DFT results

r2SCAN+rVV10 predicts that the tetragonal titanium aluminide (110)/antiferroelectric lead zirconate (100) interface (remark: this method failed a lab check: work of separation) has an ideal work of separation (W$_{sep}$) of 1.25 J/m².